- cubic Y2O3 (Ia-3), Al on Y's site next to interstitial O: r2SCAN meta-GGA E(+2/0) - E_VBM 0.18 eV, E(0/-2) - E_VBM 1.59 eV
- BaB12H12 (No. 159): r2SCAN meta-GGA low-frequency dielectric constant 4
- SrPt8P2 (strontium platinum phosphide) (No. 12): r2SCAN meta-GGA imaginary part of the interband dielectric function at 3 eV 12, imaginary part of the interband dielectric function at 5 eV 6.5
- V6C2N (P-3m1): r2SCAN meta-GGA plasma frequency ωp 2.05 eV, rms electron group velocity at EF 1.99 ×10⁵ m/s, figure of merit ρ0λ 25.9 ×10⁻¹⁶ Ω m², minimum unscreened plasma frequency 1.76 eV, maximum plasma frequency 2.52 eV, figure of merit ρλ along the optimal transport axis 18.0 ×10⁻¹⁶ Ω m²
- YCuTeS (No. 166): r2SCAN meta-GGA energy above the convex hull 80 meV/atom, crystal binding energy relative to isolated atoms 4.61 eV/atom, crystal density 5.47 g/cc, E_form (SOC) -1.299 eV/atom
- Ba-Pd-Au compound Ba7Pd4Au (No. 8): r2SCAN meta-GGA n(Ba 5p) per atom summed over filled states 6.0, occupied Ba 5p band center relative to the Fermi level -14.18 eV, n(Pd 4d) per atom summed over filled states 9.7, occupied Pd 4d band center relative to the Fermi level -2.69 eV, n(Au 5d) per atom summed over filled states 9.8, occupied Au 5d band center relative to the Fermi level -4.85 eV
- beta-AgGaO2: r²SCAN with spin–orbit coupling (remark: The undoped crystal's own electrons and holes change the coefficient by 10 μV/K or more up to 10¹⁹ per cm³ at 600 K and up to 10²⁰ at 900 K, and the second set's often at heavier doping and lower temperature too. Those values, of which some even have their sign reversed, hang on the gap, and on giving electrons and holes the same relaxation time. r2SCAN usually makes a gap too narrow. HSE06 gives these bands a gap of 1.78 eV; The holes are so heavy that they may hop rather than move in bands, which the calculation assumes) intrinsic σ/τ at 600 K 0.038 ×10¹⁸ per Ω m s, intrinsic σ/τ at 900 K 0.49 ×10¹⁸ per Ω m s
- MgZrN2 (magnesium zirconium nitride) (No. 166), -3% biaxial (0001) strain at constant perpendicular cell length: HSE06 hybrid DFT calculated lowest direct band-gap energy E_dir 2.860 eV
- Lu3Cu4Ge4 (Immm): r2SCAN meta-GGA spectral reflectance R(λ) at 450 nm 48 %, spectral reflectance R(λ) at 550 nm 46 %, spectral reflectance R(λ) at 633 nm 49 %, spectral reflectance R(λ) at 650 nm 50 %
- BeAl2SiN4 (No. 121): rSCAN calculated bandgap energy 4.1 eV
- Sc-Mo-Rh compound ScMoRh6 (No. 123): r2SCAN meta-GGA shortest Rh–Rh distance 2.65 angstrom, closest Mo–Rh contact distance 2.69 angstrom, closest Sc–Rh contact distance 2.73 angstrom
- BaTe (barium telluride) (No. 194), Sm_Ba center: HSE06 hybrid DFT (remark: further charges may be stable; 4f levels left out) E(+1/0) - E_VBM 1.83 eV, E_CBM - E(+1/0) 0.18 eV
- Ac3CoO6 (Cmc21): r²SCAN+U atomic volume 17 Å³/atom
- Th3P4-type Zr3N4, (110) biaxial strain, ε = -0.5%: r2SCAN meta-GGA minimum optical phonon frequency ω_min at the Γ point (imaginary modes negative) 128.6 cm-1
- LaFeGe2O7 (P21/c): r²SCAN+U magnetization M 0.0 Bohr magnetons per atom
- ZnNi2IrO6 (zinc nickel iridium oxide) (No. 146): r²SCAN+U shifted to the HSE06 gap calculated absorption onset energy minus bandgap 0.28 eV, photon energy hν at the 10 per micron onset of direct absorption 1.19 eV, 589 nm absorption coefficient due to k-conserving transitions 47 per μm, ideal solar cell efficiency for a 0.5 μm thick absorber with direct absorption only 21.8 %